DFT results

formula  space group  case  theory  remark  result
Pd6Au5Al  Cmmm  -  r²SCAN  -  atomic volume 15.9 Å³/atom
NaBaZrF₇ (sodium barium zirconium fluoride)  Pnma  -  r²SCAN  -  bulk-to-shear modulus ratio 2.02; v_l 4.39 km/s; speed of sound (transverse waves) 2.40 km/s; Debye velocity 2.67 km/s; characteristic Debye temperature Θ 330 K; theoretical minimum κ_L 0.88 W/(m K)
In2(HPO3)3  P63/m  -  r²SCAN  -  square root of the c-axis mean-square displacement (MSD) of O at 298 K 0.128 Å; rms vibrational amplitude of oxygen in a direction perpendicular to c at 298 K 0.145 Å
Ga₂AlTe₃ (gallium aluminum telluride)  C2/m  -  r²SCAN  -  bandgap (r2SCAN, SOC not included) 1.58 eV
Ag₁₆Cu₈P₈TeS₃₁  P1  -  r²SCANh  -  theoretical electronic band gap 2.06 eV
ordered Mg₇Ga₀.₅Al₀.₅  P6̄m2  -  r²SCAN  -  ħω_p 5.79 eV; Fermi-surface rms average of v_F 8.69 ×10⁵ m/s; bulk resistivity × electron mean free path 13.4 ×10⁻¹⁶ Ω m²; ħω_p,min 5.69 eV; largest intraband plasma frequency 5.98 eV; resistivity × MFP along the best axis 12.5 ×10⁻¹⁶ Ω m²
Cmcm TaB(010) on Pm-3m Ti3AlN(100)  -  -  r²SCAN+rVV10  -  d_min (film–substrate) 2.35 Å
Hf5SSe9  P3m1  neutral Se vacancy (site 5 of 9), 45-atom cell, from the pure elements  r²SCAN+D3(BJ)-ATM  -  E_form 4.11 eV
Nb-Pt-Ga compound NbPtGa  F4̄3m  -  r²SCAN + SOC  The undoped crystal's own electrons and holes change the coefficient by 10 μV/K or more up to 10¹⁸ per cm³ at 600 K and up to 10¹⁹ at 900 K, and the second set's often at heavier doping and lower temperature too. Those values hang on the gap, and on giving electrons and holes the same relaxation time. HSE06 gives these bands a gap of 0.92 eV  Seebeck coefficient S of the undoped material at room temperature -210 μV/K; Seebeck coefficient S of the undoped material at 600 K -103 μV/K; Seebeck coefficient S of the undoped material at 900 K -49 μV/K
Cr-Ru compound Cr₃Ru  Pm3̄n  in the Cr₃Co lattice  GGA-PBEsol  -  compression modulus 421 GPa
Zn₃Ta₂O₈ (zinc tantalum oxide)  C2/c  -  r²SCAN  -  frequency of the highest polar LO mode 816 cm^-1
CaCu₂Si (calcium copper silicide)  R3̄m  (101̄0)-oriented surface, 3.5 Å thin film  r²SCAN  doubtful  electron work function 3.17 eV
Sr₂AuSb (strontium gold antimonide)  Fm3̄m  -  SOGGA  -  theoretical electronic band gap 0.44 eV
Li2MoO4  R-3  -  HSE06+D3  -  theoretical electronic band gap 6.11 eV
Ag2SnF6  P21/c  -  r²SCAN shifted to the HSE06 gap  -  n(0) 1.52; high-frequency dielectric constant ε_∞ 2.31; n at 589 nm 1.53; birefringence in the long-wavelength limit 0.004; birefringence (λ = 589 nm) 0.004; Abbe number V_d 51
P42/mnm RuO2(110) on Fm-3m ZrN(100)  -  -  r²SCAN+rVV10  -  ideal work of separation 3.91 J/m2; d_min (film–substrate) 2.11 Å; work function of RuO₂ minus that of ZrN 3.42 eV